ordered MnAs$_{0.5}$P$_{0.5}$ in Pmma, orthorhombic by r2SCAN => hyperbolic window width 0.00 eV, average interband ε₂ between 800 and 2500 nm 35
Nb2Mn2Fe2Si5 in Ibam, double counting: fixed, kelvin: 600 by PBEsol+DMFT at 600 K with a fixed double counting => minimum of the magnetic-ion character at the VBM and at the CBM (DMFT, 0 if gapless or if the gap is set by a wide band) 0.00 %
W$_{3}$GeSi$_{5}$ in I4mm, tetragonal by PBEsol => average volume per atom 14 A^3/atom
YGaTe3 in Ama2, holes by r2SCAN+SOC (remark: The undoped crystal's own electrons and holes change the coefficient by 10 μV/K or more up to 10¹⁸ per cm³ at 600 K and up to 10¹⁹ at 900 K, and the second set's often at heavier doping and lower temperature too. Those values hang on the gap, and on giving electrons and holes the same relaxation time. r2SCAN usually makes a gap too narrow. HSE06 gives these bands a gap of 0.84 eV) => Seebeck coefficient α for a doping density of 1e+18/cm³ at 900 K 19 μV K⁻¹, Seebeck coefficient α for a doping density of 1e+19/cm³ at 900 K 314 μV K⁻¹, Seebeck coefficient α for a doping density of 1e+20/cm³ at 900 K 174 μV K⁻¹, Seebeck coefficient α for a doping density of 1e+21/cm³ at 900 K 72 μV K⁻¹